Calculated properties

At the a dielectric-dependent hybrid + spin-orbit coupling level, the interface of SrZr0.25Ti0.75O3 with LaAl0.25Ga0.75O3 on a (001) SrZr0.25Ti0.75O3 substrate shows a hole barrier from the first layer into the second of -0.037 eV, a theoretical first layer's gap of 3.673 eV and a theoretical second layer's gap of 5.806 eV.
At the HSE06 + spin-orbit coupling level, the interface of ZnS0.375Se0.625 with Al0.875Ga0.125P0.6875Sb0.3125 on a (110) Ge substrate shows a hole barrier from the first layer into the second of -1.091 eV, a theoretical first layer's gap of 2.409 eV and a theoretical second layer's gap of 1.432 eV.
At the a dielectric-dependent hybrid + spin-orbit coupling level, SrHf0.5Sn0.5O3/SrHf0.75Sn0.25O3 on BaHf0.75Sn0.25O3(001) shows a hole barrier from the first layer into the second of -0.0258 eV, a theoretical first layer's gap of 6.32 eV and a theoretical second layer's gap of 6.30 eV.
According to HSE06 + spin-orbit coupling, Al0.0625Ga0.9375P0.625Sb0.375/Ge on GaAs(110) has a hole barrier from the first layer into the second of -0.354 eV, a theoretical first layer's gap of 1.327 eV and a theoretical second layer's gap of 0.711 eV.
According to a dielectric-dependent hybrid + spin-orbit coupling, the interface of β-In0.5Ga1.5O3 with β-AlIn0.5Ga0.5O3 on a (010) β-In0.5Ga1.5O3 substrate (remark: this method failed a lab check: barrier for holes) has a hole barrier from the first layer into the second of 0.0600 eV.
According to a dielectric-dependent hybrid + spin-orbit coupling, the interface of β-Ga2O3 with β-AlIn0.5Ga0.5O3 on a (010) β-In0.25Ga1.75O3 substrate (remark: this method failed a lab check: barrier for holes) has a hole barrier from the first layer into the second of 0.071 eV.
At the HSE06 + spin-orbit coupling level, the interface of AlAs with Ge on a (110) GaAs substrate shows a hole barrier from the first layer into the second of -1.258 eV, a theoretical first layer's gap of 1.969 eV and a theoretical second layer's gap of 0.711 eV. Experiment gives the interface of Ge with AlAs a valence band offset of 0.95 eV (in size, photoemission).
According to HSE06 + spin-orbit coupling, the interface of Ge with Hg0.125Zn0.875S0.3125Se0.6875 on a (110) GaAs substrate has a hole barrier from the first layer into the second of 1.49 eV, a theoretical first layer's gap of 0.711 eV and a theoretical second layer's gap of 2.02 eV.
At the a dielectric-dependent hybrid + spin-orbit coupling level, the interface of PbTiO3 with NaTa0.5Sb0.5O3 on a (001) LaAl0.5Ga0.5O3 substrate shows a hole barrier from the first layer into the second of 2.04 eV, a theoretical first layer's gap of 2.24 eV and a theoretical second layer's gap of 5.53 eV.
According to HSE06 + spin-orbit coupling, the interface of Si0.125Ge0.875 with Al0.625Ga0.375As0.875P0.125 on a (110) Ge substrate has a hole barrier from the first layer into the second of 0.986 eV, a theoretical first layer's gap of 0.767 eV and a theoretical second layer's gap of 1.967 eV.
According to HSE06 + spin-orbit coupling, the interface of AlAs0.9375Sb0.0625 with Ge on a (110) GaAs substrate has a hole barrier from the first layer into the second of -1.081 eV, a theoretical first layer's gap of 1.765 eV and a theoretical second layer's gap of 0.711 eV.
At the a dielectric-dependent hybrid + spin-orbit coupling level, the interface of β-Al0.25Ga1.75O3 with β-Al1.25In0.5Ga0.25O3 on a (001) β-Al1.25In0.5Ga0.25O3 substrate (remark: this method failed a lab check: barrier for holes) shows a hole barrier from the first layer into the second of 0.177 eV.
At the a dielectric-dependent hybrid + spin-orbit coupling level, KNb0.25Sb0.75O3/YInO3 on YInO3(001) shows a hole barrier from the first layer into the second of -0.495 eV, a theoretical first layer's gap of 2.913 eV and a theoretical second layer's gap of 4.797 eV.
According to a dielectric-dependent hybrid + spin-orbit coupling, the interface of PbHf0.25Ti0.75O3 with Ba0.5Pb0.5SnO3 on a (001) KTaO3 substrate has a hole barrier from the first layer into the second of 0.719 eV, a theoretical first layer's gap of 2.499 eV and a theoretical second layer's gap of 3.159 eV.
At the a dielectric-dependent hybrid + spin-orbit coupling level, the interface of β-Al0.5Ga1.5O3 with β-AlGaO3 on a (010) β-AlGaO3 substrate (remark: this method failed a lab check: barrier for holes) shows a hole barrier from the first layer into the second of 0.0874 eV.
According to a dielectric-dependent hybrid + spin-orbit coupling, Ba0.5Sr0.5HfO3/KTa0.5Nb0.5O3 on Sr0.5Pb0.5SnO3(001) has a hole barrier from the first layer into the second of -0.420 eV, a theoretical first layer's gap of 5.997 eV and a theoretical second layer's gap of 3.159 eV.
According to a dielectric-dependent hybrid + spin-orbit coupling, the interface of CaSnO3 with La0.5Y0.5ScO3 on a (001) CaSnO3 substrate has a hole barrier from the first layer into the second of -0.873 eV, a theoretical first layer's gap of 4.986 eV and a theoretical second layer's gap of 6.349 eV.
At the HSE06 + spin-orbit coupling level, the interface of Hg0.1875Cd0.125Mg0.6875S with Al0.3125Ga0.6875As0.75Sb0.25 on a (110) Ge substrate shows a hole barrier from the first layer into the second of -2.267 eV, a theoretical first layer's gap of 3.000 eV and a theoretical second layer's gap of 1.265 eV.
According to HSE06 + spin-orbit coupling, the interface of Ge with GaAs0.25P0.625Sb0.125 on a (110) Ge substrate has a hole barrier from the first layer into the second of 0.595 eV, a theoretical first layer's gap of 0.716 eV and a theoretical second layer's gap of 1.56 eV.
At the a dielectric-dependent hybrid + spin-orbit coupling level, SrSnO3/KNb0.25Sb0.75O3 on SrSnO3(001) shows a hole barrier from the first layer into the second of -0.215 eV, a theoretical first layer's gap of 4.281 eV and a theoretical second layer's gap of 2.685 eV.
At the a dielectric-dependent hybrid + spin-orbit coupling level, PbZrO3/SrHf0.75Ti0.25O3 on PrScO3(001) shows a hole barrier from the first layer into the second of 1.148 eV, a theoretical first layer's gap of 3.365 eV and a theoretical second layer's gap of 4.871 eV.
According to HSE06 + spin-orbit coupling, the interface of In0.4375Ga0.5625P with Ge on a (110) GaAs substrate has a hole barrier from the first layer into the second of -1.00 eV, a theoretical first layer's gap of 1.94 eV and a theoretical second layer's gap of 0.711 eV.
According to a dielectric-dependent hybrid + spin-orbit coupling, KTaO3/PbHf0.5Ge0.5O3 on PrScO3(001) has a hole barrier from the first layer into the second of -0.810 eV, a theoretical first layer's gap of 3.68 eV and a theoretical second layer's gap of 3.20 eV.
At the HSE06 + spin-orbit coupling level, the interface of AlAs0.75Sb0.25 with Ge on a (110) ZnSe0.9375Te0.0625 substrate shows a hole barrier from the first layer into the second of -0.780 eV, a theoretical first layer's gap of 1.343 eV and a theoretical second layer's gap of 0.641 eV.
At the HSE06 + spin-orbit coupling level, Al0.1875Ga0.8125N/In0.0625Al0.9375N on GaN(0001) (remark: this method failed a lab check: barrier for holes) shows a hole barrier from the first layer into the second of 0.384 eV.
At the a dielectric-dependent hybrid + spin-orbit coupling level, SrTiO3/K0.5Na0.5Ta0.25Nb0.75O3 on Sr0.5Pb0.5TiO3(001) shows a hole barrier from the first layer into the second of 0.284 eV, a theoretical first layer's gap of 3.439 eV and a theoretical second layer's gap of 3.250 eV.
At the HSE06 + spin-orbit coupling level, GaAs0.9375P0.0625/In0.4375Al0.25Ga0.3125P on GaAs(001) shows a hole barrier from the first layer into the second of 0.586 eV, a theoretical first layer's gap of 1.354 eV and a theoretical second layer's gap of 2.169 eV.
According to a dielectric-dependent hybrid + spin-orbit coupling, the interface of LaSc0.5In0.5O3 with Ba0.5Pb0.5Zr0.75Ge0.25O3 on a (001) BaZr0.75Sn0.25O3 substrate has a hole barrier from the first layer into the second of -0.322 eV, a theoretical first layer's gap of 6.128 eV and a theoretical second layer's gap of 4.683 eV.
At the a dielectric-dependent hybrid + spin-orbit coupling level, the interface of β-Al0.5Ga1.5O3 with β-Al0.75Ga1.25O3 on a (010) β-Al0.5Ga1.5O3 substrate (remark: this method failed a lab check: barrier for holes) shows a hole barrier from the first layer into the second of 0.037 eV.
At the HSE06 + spin-orbit coupling level, the interface of Zn0.125Cd0.875S0.5Te0.5 with In0.1875Ga0.8125As0.1875Sb0.8125 on a (110) GaSb substrate shows a hole barrier from the first layer into the second of -1.060 eV, a theoretical first layer's gap of 1.378 eV and a theoretical second layer's gap of 0.342 eV.
According to a dielectric-dependent hybrid + spin-orbit coupling, the interface of LaScO3 with PbHfO3 on a (001) BiLuO3 substrate has a hole barrier from the first layer into the second of -0.702 eV, a theoretical first layer's gap of 5.973 eV and a theoretical second layer's gap of 3.066 eV.
At the HSE06 + spin-orbit coupling level, the interface of Al0.375Ga0.625P0.5Sb0.5 with Al0.75Ga0.25As0.375Sb0.625 on a (001) InP substrate shows a hole barrier from the first layer into the second of -0.082 eV, a theoretical first layer's gap of 1.253 eV and a theoretical second layer's gap of 1.409 eV.